[DFT (PBEsol)] La4Ni8AgHgSb6 (I-42m): average volume per atom = 19.4 Å³/atom
[r2SCAN meta-GGA] HfZr2N (Cmc2_1, orthorhombic): energy below which phonons contribute half of the electrical resistivity at 77 K = 17 meV
[a dielectric-dependent hybrid + spin-orbit coupling] β-Al0.75Ga1.25O3/β-Al0.5Ga1.5O3 heterojunction, pseudomorphic on β-Ga2O3(−201): CBO (second layer relative to the first layer) = -0.236 eV, theoretical bandgap of the first layer = 5.73 eV, theoretical bandgap of the second layer = 5.41 eV
[r²SCAN+rVV10 with HSE06 band edges] film of GeS(001) [Pnma] on HgCdTe2(112) [P-4m2] [zincblende (110)]: VBO (film relative to the substrate) = 0.28 eV, CBO (film relative to the substrate) = 1.53 eV
[r2SCAN meta-GGA] CaYSn2 (P4/mmm, tetragonal): theoretical density = 5.582 g/cm³, average nearest-neighbour interatomic distance = 3.318 angstrom, a-axis lattice constant = 4.992 angstrom, c = 4.374 angstrom, mean Ca-site bond distance (CN = 12) = 3.389 angstrom
[Boltzmann equation in the hybrid HSE06] Sr3As4 (Fdd2, orthorhombic): relative weight of the Wigner coherence term in κ_lat at 300 K (BTE with the HSE06 hybrid functional) = 10.01 %, anisotropy factor κ_lat(max)/κ_lat(min) at T = 300 K from the BTE with the HSE06 hybrid functional = 1.09, lowest directional lattice thermal conductivity at 300 K from the Boltzmann transport equation with HSE06 = 1.43 W m⁻¹ K⁻¹, mean relative phonon linewidth at 300 K (BTE, HSE06) = 1.91 %, directionally averaged HSE06 κ_L at 300 K = 1.48 W m⁻¹ K⁻¹
[r²SCAN+U+rVV10 shifted to the HSE06 gap] KTlFeBr5 (C2/c, monoclinic): 589 nm refractive index for polarization 19° off the c-axis = 2.04, refractive index n at 13° from [100] (λ = 589 nm) = 2.14, refractive index n_b at 589 nm = 2.22
[r²SCAN+rVV10] CsAgCl2 (Cmcm, orthorhombic): ratio of bulk modulus to shear modulus = 2.77, speed of sound (longitudinal) = 2.92 km s⁻¹, transverse acoustic velocity = 1.44 km s⁻¹, average acoustic velocity = 1.61 km s⁻¹, T_D = 157 K, κ_min = 0.34 W m⁻¹ K⁻¹